DFT results

1. LaMg4Cu (space group #51): r2SCAN free-carrier plasma energy without interband screening 3.37 eV, minimum unscreened ħω_p over polarizations 2.47 eV, energy of the lowest-lying plasmon 10.96 eV, quasi-static Q_LSPR (−ε1/ε2) at 633 nm 0.67, solar absorptance of an opaque sample 32 %, daylight transmission at 10 nm thickness 24 %